Calculated properties

- AgCNO (space group Cmcm): rev-vdW-DF2 total spin moment per formula unit 0.00 μB
- TiCrC₂ (space group P6₃/mmc): DFT-r2SCAN total spin moment per formula unit 0.00 μB
- spinel Er₂MgSe₄: r2SCAN+rVV10 (remark: 4f moments left out) total spin moment per formula unit 0.00 μB
- KAg5Te3 (space group P42/mnm): r2SCAN+rVV10 total spin moment per formula unit 0.00 μB
- SnMoO₂ (space group P3m1): rev-vdW-DF2 total spin moment per formula unit 0.00 μB
- Sc₂ZrGa₄ (space group Immm): DFT-r2SCAN total spin moment per formula unit 0.00 μB
- K₂ScNp₃O₁₂ (space group R-3m): DFT-r2SCAN total spin moment per formula unit 0.00 μB
- U₂Co₃Al₉ (space group Cmcm): DFT-r2SCAN total spin moment per formula unit 0.00 μB
- AgVF₆ (space group R-3): r2SCAN+rVV10 total spin moment per formula unit 0.00 μB
- Li4Co3OF8 (space group Cm): DFT-HSE06 (remark: another spin order may be lower) total spin moment per formula unit 9.00 μB
- Ca₂MnRh₃ (space group R-3m): N12 total spin moment per formula unit 0.00 μB
- TiAgAu (space group Pnma): DFT-r2SCAN total spin moment per formula unit 0.00 μB
- InNiO₃ (space group Pnma): DFT (LDA) total spin moment per formula unit 0.00 μB
- Sc₁₂Co₅Bi (space group Immm): DFT-r2SCAN total spin moment per formula unit 0.00 μB
- Co3Si (space group Fm-3m): DFT (LDA) total spin moment per formula unit 3.32 μB
- Ra2CdAs2 (space group Cmc21): r2SCAN+rVV10 total spin moment per formula unit 0.00 μB
- D019 MoRh3 (space group P63/mmc): DFT-r2SCAN total spin moment per formula unit 0.00 μB
- Cs₂IrClBr₅ (space group I4mm): DFT-PBEsol (remark: another spin order may be lower) total spin moment per formula unit 0.99 μB
- Hg₃Bi₂P₄ (space group P-1): r2SCAN+rVV10 total spin moment per formula unit 0.00 μB
- Tl₄CuO₂I₂ (space group Ibam): DFT-r2SCAN total spin moment per formula unit 0.00 μB
- As₂O (space group Pmmn): r2SCAN+rVV10 total spin moment per formula unit 0.00 μB
- Lu₂ScIr₃ (space group P-3m1): DFT-r2SCAN total spin moment per formula unit 0.00 μB
- Mg3PuN4 (space group P2/c): DFT-r2SCAN total spin moment per formula unit 0.00 μB
- Ti₆RhSb₂ (space group P-62m): DFT-r2SCAN total spin moment per formula unit 0.00 μB